r²SCAN+rVV10 predicts that the Ti(0001)/1L MoSe<sub>2</sub> junction has a W<sub>ad</sub> (unrelaxed) of 1.86 J/m2, a vertical separation d<sub>z</sub> at the interface of 2.30 Å, a contact work function of 4.65 eV and a vacuum level (VL) shift due to the added sheet of -0.151 eV.

r²SCAN+rVV10 gives monolayer SnSe on Cr(110) (remark: the sheet didn't stay whole) a W<sub>ad</sub> (unrelaxed) of 4.26 J/m2, a contact work function of 5.01 eV and a vacuum level (VL) shift due to the added sheet of 0.343 eV.